Crystal  Space group  Case  Theory  Change of the net moment by a vacancy [μB]
Al4NiFe4Mn  R3m, no. 160  neutral iron vacancy (VFe)  DFT (r2SCAN)  -1.94